First-principles data

| Compound | Symmetry | Case | Method | Remark | Result |
|---|---|---|---|---|---|
| Ca4MnFe3O10 | P2_1/c, no. 14 | - | r2SCAN+U | - | energy above hull 3 meV/atom; density 4.04 g/cm³ |
| CuAlTeS | Cc | - | HSE06 | - | computed band gap 2.49 eV |
| ordered FeSe1.5S0.5 | Pm, no. 6 | - | r2SCAN | - | electron mass (along [101]) 1.1 m_e; electron mass (along b) 2.7 m_e; electron mass (at 10° from [10−1]) 5.1 m_e |
| PmTm3S6 | P21/m | - | r2SCAN | - | mean electron mass 0.70 m_e |
| Ce5Ru19P12 | P-62m, no. 189 | - | r2SCAN | - | computed band gap 0.00 eV |
| Sc6TeO12 | R-3 | Te vacancy | r2SCAN with HSE06 band edges | further charges may be stable | transition level above valence band (+4/+3) 0.88 eV; transition level below conduction band (+4/+3) 4.52 eV; transition level above valence band (+3/+2) 1.68 eV; transition level below conduction band (+3/+2) 3.72 eV; transition level above valence band (+2/+1) 1.77 eV; transition level below conduction band (+2/+1) 3.63 eV |
| BaPt2In2 | I4/mmm, no. 139 | - | r2SCAN | - | bulk modulus 84 GPa |
| Sr2Mn(BO3)2 | C2/m, no. 12 | - | r2SCAN+U | - | mean phonon frequency (Sr) 136 cm-1; mean phonon frequency (Mn) 194 cm-1; mean phonon frequency (B) 894 cm-1; mean phonon frequency (O) 458 cm-1 |
| K2UGeO6 | P42/m | - | r2SCAN + SOC | - | valence spin splitting 0.00 meV; valence spin splitting coefficient α 0.00 eV Å; conduction spin splitting 0.00 meV; conduction spin splitting coefficient α 0.00 eV Å |
| Ca3PBr3 | Pm-3m, no. 221 | - | r2SCAN | - | lowest optical phonon at the zone centre (negative if imaginary) 44.59 cm⁻¹; mean electronic relative permittivity 4.457; long-wavelength refractive index (mean over directions) 2.111; birefringence (extraordinary less ordinary index) 0.000 |
| Na5LiCo2(CO3)2(PO4)2 | P1 | - | HSE06 | - | sizes of the largest moments within atomic spheres (Co) 2.63 μB |
| TiTaMoGa | P4mm | (001) surface, ending in Ti over Mo | r2SCAN | - | work function 3.46 eV |
| ZrSiTe4 | Cmc2_1, no. 36 | - | r2SCAN+rVV10 | - | rms displacement at 298 K (Te, a) 0.101 Å; rms displacement at 298 K (Te, b) 0.109 Å; rms displacement at 298 K (Te, c) 0.101 Å |
| Bi2GaTaO7 | Imma, no. 74 | - | HSE06 | - | computed least direct gap 3.27 eV; computed band gap with spin-orbit coupling 2.70 eV; computed least direct gap with spin-orbit coupling 2.81 eV |
| B2Al2P3As | P3m1, no. 156 | - | PBEsol | - | energy of formation -0.17 eV/atom |
| BaAl2Te4 | P4/nbm, no. 125 | F-for-Te substitution (F_Te), at the allowed chemical potentials that minimize its formation energy | r2SCAN+rVV10 with HSE06 band edges | - | formation energy with Fermi level in mid gap 1.41 eV |
| La2SiO4(CO3) | P-1, no. 2 | electron carriers | r2SCAN + SOC | The electrons are so heavy that they may hop rather than move in bands, which the calculation assumes | Seebeck coefficient at 600 K (doping 1e+18 per cm³) -804 μV/K; Seebeck coefficient at 600 K (doping 1e+19 per cm³) -605 μV/K; Seebeck coefficient at 600 K (doping 1e+20 per cm³) -407 μV/K; Seebeck coefficient at 600 K (doping 1e+21 per cm³) -209 μV/K |
| In2GeBi2 | C2/m | - | PBEsol | doubtful | density of states within about 0.2 eV of the Fermi level 0.363 states/eV per atom |
| ordered Hf0.5Zr0.5O2 | Pc, no. 7 | complex of an Al-for-Hf substitution and a Si-for-Hf substitution (Al_Hf–Si_Hf), alloy in an ordered configuration | r2SCAN | - | transition level above valence band (0/-1) 0.35 eV |
| pinchite (Hg5O4Cl2) | - | (010) face, terminated by Hg over HgO2, from the bulk band edges | HSE06 | - | surface electron affinity 5.26 eV |
| YLu3Ag2O4 | Amm2 | - | r2SCAN-L | - | density of states within about 0.4 eV of the Fermi level 0.181 states/eV per atom |
| Sc3As2 | Pnma, no. 62 | (001) face, terminated by half a plane of As over Sc, Sc, As, Sc, Sc, As, Sc, Sc, 2 As, Sc and Sc | r2SCAN | - | outer atoms move out from slab middle (As) -0.31 Å |
| Ti4WRu3 | I4/mmm, no. 139 | - | WC | doubtful: it includes the strain energy of another functional's geometry | energy of formation -0.55 eV/atom |
| InGaAs (In content 93.75%)/AlAsSb (Sb content 37.5%) heterojunction grown on InP(001) | - | - | HSE06 + SOC | - | electron barrier from the first layer into the second 0.988 eV; hole barrier from the first layer into the second 0.188 eV; computed first layer's gap 0.346 eV; computed second layer's gap 1.523 eV |